## Sr2Cu3ZnGe4 in P-4m2
DFT-r2SCAN results
copper 3d occupation number per atom: 9.7
Cu 3d-band center vs. E_F (occupied states): -3.30 eV
zinc 3d occupation number per atom: 10
Zn 3d-band center vs. E_F (occupied states): -7.44 eV
germanium 4s occupation number per atom: 1.6
Ge 4s-band center vs. E_F (occupied states): -8.43 eV